Computed values

At the DFT (r2SCAN) level, Nb3Mn3C (space group I41md) shows a magnetization M of 0.32 μB/atom.

According to DFT (r2SCAN), Ni2 Te2 Tl1 (space group I4/mmm, no. 139) has a magnetization M of 0.22 μB/atom.

According to r²SCAN+rVV10, Ag1 O3 Se1 (space group P-1, no. 2) has a magnetization M of 0.00 μB/atom.

At the r²SCAN+U+rVV10 level, AgNiBr6 (space group P-1) shows a magnetization M of 0.00 μB/atom.

According to r²SCAN+rVV10, Al2 Ge3 P8 Zn3 (space group I-43m, no. 217) has a magnetization M of 0.00 μB/atom.

At the DFT (r2SCAN) level, Al1 Co4 S8 (space group F-43m, no. 216) shows a magnetization M of 0.08 μB/atom.

According to DFT (r2SCAN), Co1 N2 Sr2 (space group I4/mmm, no. 139) has a magnetization M of 0.00 μB/atom.

According to DFT (r2SCAN), NaCa2SmS4 (space group Cmmm) (remark: 4f moments left out) has a magnetization M of 0.00 μB/atom.

At the DFT (r2SCAN) level, Al2 Si1 Zr1 (space group I-4m2, no. 119) shows a magnetization M of 0.00 μB/atom.

At the DFT (r2SCAN) level, Ni2CoS3 (space group P3m1) shows a magnetization M of 0.00 μB/atom.

According to r²SCAN+rVV10, K4CeY3S8 (space group R-3m) has a magnetization M of 0.06 μB/atom.

According to TPSS, Co2AlSi (space group Fm-3m) has a magnetization M of 0.29 μB/atom.

According to DFT (r2SCAN), Fe4 Mg1 Sn6 (space group I-42m, no. 121) has a magnetization M of 0.00 μB/atom.

At the DFT (r2SCAN) level, MoFe2ZnN (space group P4/mmm) shows a magnetization M of 0.00 μB/atom.

According to optB88-vdW, Fe5 Sn1 (space group P-3m1, no. 164) has a magnetization M of 1.88 μB/atom.

At the DFT (r2SCAN) level, Gd1 Sc1 Si1 (space group I4/mmm, no. 139) shows a magnetization M of 2.69 μB/atom.

According to DFT (r2SCAN), Ba2 S5 W1 (space group I4mm, no. 107) has a magnetization M of 0.00 μB/atom.

According to r²SCAN+rVV10, F6 Te1 (space group R-3, no. 148) has a magnetization M of 0.00 μB/atom.

At the DFT-PBEsol level, Co9AgCu2 (space group P-1) (-1% biaxial strain in the (001) plane) shows a magnetization M of 1.24 μB/atom.

According to r²SCAN+rVV10, Cs4 S7 Sb4 Te1 (space group P-1, no. 2) has a magnetization M of 0.00 μB/atom.

According to r²SCAN+U+rVV10, Mn1 O5 Se1 (space group C2/c, no. 15) has a magnetization M of 0.00 μB/atom.

According to DFT (r2SCAN), Ba2 Co2 Ge2 N1 (space group P-1, no. 2) has a magnetization M of 0.00 μB/atom.

At the optB86b-vdW+SOC level, Ba2PtNiSb2 (space group P-6m2) shows a magnetization M of 0.04 μB/atom.

At the DFT (r2SCAN) level, Am1 F8 Ra2 (space group C2/m, no. 12) shows a magnetization M of 0.45 μB/atom.